GaTe (C2/m) by r2SCAN+rVV10 → m_h* (10° from a*) 0.18 m_0, effective hole mass along a direction tilted 10° from the c axis 0.88 m_0, b-axis hole mass m_h,b 1.7 m_0; vs experimental value: GaTe (monoclinic, C2/m): hole mass = 1.34 m_e
Er2CuGa (P4/mmm) by linear response in r2SCAN → electron-phonon coupling constant λ 0.48
VMoRh6 (P4/mmm) by r²SCAN → reflectance at a wavelength of 450 nm 74 %, reflectance at a wavelength of 550 nm 76 %, reflectance at a wavelength of 633 nm 72 %, reflectance at a wavelength of 650 nm 71 %
Cd2OSe (P3m1), at 1 GPa by rev-vdW-DF2 → softest optical mode frequency at q = 0 (negative if unstable) 34.51 cm-1
KMgCl3 (Pm-3m) by r²SCAN → elastic constant C11 66.8 GPa, elastic constant C12 20.5 GPa, elastic constant C44 20.2 GPa
TiMo7 (Im-3m) by r²SCAN → D_calc 9.59 g/cm3, energy relative to competing phases 4 meV atom⁻¹, cohesive energy per atom 5.60 eV atom⁻¹, N(E_F) 0.47 per eV per atom
In3BP3Sb (Amm2) by PBEsol → formation enthalpy -0.01 eV atom⁻¹
HfSeTe (P-3m1), freestanding sheet, 3 layers by LDA → mean density of states in a window of roughly ±0.2 eV centred on E_F 0.209 states/eV per atom
AlSb3S2Se4 (Cm) by HSE06 (remark: without LO-TO splitting) → maximum zone-center phonon frequency (no LO-TO splitting) 467 cm-1
perovskite BaSnO3, at 300 K by r²SCAN → cubic anharmonic force as a percentage of the harmonic force at classical thermal displacements 15, 4ph percentage of the scattering rate of heat-carrying modes 12, coherence contribution to lattice thermal conductivity in percent 3
W2Mo5 (C2/m) by r²SCAN → principal EFG component V_zz at the W site -0.77 ×10²¹ V/m², η of the EFG at W 0.09
Sr3GaO (Pm-3m) by r²SCAN → elongation ratio of the Wulff shape 1, Wulff shape flatness 1, weighted surface energy of the Wulff shape 0.634 J/m², E_form (5 nm NP) -1.233 eV atom⁻¹, equilibrium morphology sphericity 0.93
Ti2Se (P63/mmc), -2.4% biaxial strain in the (0001) plane by r²SCAN → softest optical mode frequency at q = 0 (negative if unstable) 98.96 cm-1
K2Cd(SeO3)2 (R-3m) by r²SCAN → highest infrared-active longitudinal optical mode frequency 822 cm-1
KCu3O2(AsO4)2 (C2/m) by r²SCAN → magnetization M 0.12 μ_B/atom
rock-salt InN by revM06 → calculated widest band gap in the vicinity of the Fermi level 2.853 eV, calculated gap between the highest occupied and lowest unoccupied levels 2.853 eV; vs experimental value: InN (P63mc): band gap = 0.69 eV
BiSbTe3 (R3m), freestanding sheet, 1 layer by r2SCAN+D3(BJ) → cleaving energy 0.33 J/m²
Sc2S3 (Fddd), interstitial Li, in the growth that favours it most by r2SCAN with HSE06 band edges → defect formation energy of the +1 charge state for E_F at the valence band edge -1.96 eV, defect formation energy of the 0 charge state for E_F at the valence band edge 0.01 eV
Y2Si (Pnma) by r²SCAN → formation enthalpy -0.64 eV atom⁻¹
ZnInAlTeSe3 (P1), at 300 K by r2SCAN+rVV10 → cubic anharmonic force as a percentage of the harmonic force at classical thermal displacements 19, 4ph percentage of the scattering rate of heat-carrying modes 8, coherence contribution to lattice thermal conductivity in percent 1
Ruddlesden–Popper Sr3Ti2O7 (I4/mmm), Ti antisite on the Sr site, site 4e at 0 0 0.18 by r2SCAN with HSE06 band edges (remark: further charges may be stable) → (2+/1+) CTL above the VBM 3.13 eV
Ag2GaInO4 (P-3m1) by PBEsol (remark: doubtful) → hole effective mass (harmonic mean over directions) 1.253 m_0
NaCuPaS3 (Cmcm) by r²SCAN → absolute local spin moment on Pa including SOC 0.84 μB
Cs2KInAs2 (Ibam) by r2SCAN+rVV10 shifted to the HSE06 gap → refractive index in the long-wavelength limit 2.61, electronic part of the relative permittivity (ε_el) 6.82, index of refraction at 589 nm 3.14, optical anisotropy Δn in the long-wavelength limit 0.134, birefringence Δn at 589 nm 0.281, direct-transition absorption onset at α = 1 × 10⁴ cm⁻¹ 1.72 eV
In2Cr2TiS6 (C2/m) by r²SCAN → largest spin magnetic moment in an atom-centered sphere 2.71 μB
RbAsSeO6 (P312) by r2SCAN shifted to the HSE06 gap → refractive index in the long-wavelength limit 1.75, electronic part of the relative permittivity (ε_el) 3.05, index of refraction at 589 nm 1.77, optical anisotropy Δn in the long-wavelength limit 0.074, birefringence Δn at 589 nm 0.082, Abbe number 45
CaCP2 (R-3m) by PET-MAD-S 1.6 (machine-learned potential) → elastic stiffness constant C44 2.72 GPa, Poisson's ratio (Voigt–Reuss–Hill average) 0.415, longitudinal acoustic velocity (polycrystalline average) 4.859 km s⁻¹, transverse sound velocity v_t of the polycrystalline aggregate 1.853 km s⁻¹, elastic-constant Debye temperature T_D 209.2 K
Sr2AuO2I (R-3m) by SevenNet-l3i5 (machine-learned potential) → bulk modulus B 46 GPa
MgPd8 (I4/mmm), (110) surface by r²SCAN → work function Φ 4.96 eV
SrLa2Co (R-3m) by r²SCAN → mean imaginary part of the interband dielectric function from 800 to 2500 nm 37
Cs4Na2BiP (P-6m2) by r2SCAN+rVV10 → CBM effective mass 0.18 m_0
Ti7VN8 (Fm-3m) by r²SCAN → formation enthalpy -1.86 eV atom⁻¹